| compound | space group | system | functional | result |
|---|---|---|---|---|
| SiSn6Ti10 | No. 162 | - | r²SCAN | states at the Fermi level 0.67 per eV per atom |
| Cu2InGaS4 | I-42m | - | r²SCAN | largest shear thickness coupling k2 1.3 %; largest clamped film e31f 0.24 C/m²; largest harvesting figure 0.6 GPa |
| Li2SrCaBr6 | R3 | - | r2SCAN+rVV10 | quadrupole coupling size (Ca) 0.482 MHz; highest NQR line (Ca) 0.103 MHz |
| ScAgGa | P63/mmc | - | r²SCAN | site moments (Sc) 0.10 μB |
| AlPdZr | No. 194 | - | PET-OMat-S (machine-learned potential) | lowest optical phonon at the zone centre (negative if imaginary) 77.90 cm⁻¹ |
| SnYZn2 | No. 123 | - | r²SCAN | states at the Fermi level per eV per atom of its element (Y 4d) 0.56; states at the Fermi level per eV per atom of its element (Zn 3d) 0.006; states at the Fermi level per eV per atom of its element (Sn 5s) 0.012; states at the Fermi level per eV per atom of its element (Sn 5p) 0.20 |
| C23H6F10O2S2 | No. 2 | pressure: 2 GPa | rVV10 | mean electron effective mass 5.04 m_e |
| C2HfZr2 | No. 12 | temperature: 300 | PET-OMAD, anharmonic (SCPH), on a structure that the potential relaxed and DFT didn't | lowest static frequency in the superlattice at 300 K by SCPH in a learned potential 64 cm⁻¹; static frequency of the softest mode that doubles the cell at 300 K by SCPH in a learned potential 70 cm⁻¹; anharmonicity σ, with zero-point motion, at 300 K by SCPH in a learned potential 0.15; vibrational free energy at 300 K by SCPH in a learned potential 28.2 meV per atom; temperature from which it is stable by SCPH in a learned potential 0.0 K; anharmonicity σ, without zero-point motion, at 300 K by SCPH in a learned potential 0.14 |
| FeGaF5 | C2/m | - | r2SCAN+U shifted to the HSE06 gap | onset of direct absorption at 1 per μm 6.41 eV; theoretical onset above band gap 2.63 eV; onset of direct absorption at 10 per μm 7.77 eV; direct absorption at 589 nm 0.00 per μm; efficiency of an ideal solar cell 0.5 μm thick by direct absorption 0.0 % |
| baddeleyite (zirconium(IV) oxide) | - | (H_i + Hf_Zr) complex | PBE0 | transition level above valence band (+1/-1) 4.39 eV |
| CF2N2Sr2 | No. 164 | - | the RPA on formation and cohesion (on r2SCAN's orbitals) | cohesive energy by the RPA 5.31 eV per atom; formation energy by the RPA -2.29 eV per atom |
| Y2MnO2Se2 | P-4m2 | - | r²SCAN | electrons per atom (filled shells, Y 4d) 1.3; band centre from the valence band top (filled shells, Y 4d) -3.50 eV; electrons per atom (filled shells, Mn 3d) 5.3; band centre from the valence band top (filled shells, Mn 3d) -2.50 eV; electrons per atom (filled shells, O 2p) 4.9; band centre from the valence band top (filled shells, O 2p) -3.29 eV |